Computed values

[optB86b-vdW] dicobalt phosphide in Fm-3m, No. 225: volume of the conventional unit cell = 135.1 Å³, number of formula units Z = 4
[DFT-PBEsol] In1 O4 W1 in P2_1/c, No. 14: volume of the conventional unit cell = 145.7 Å³, number of formula units Z = 2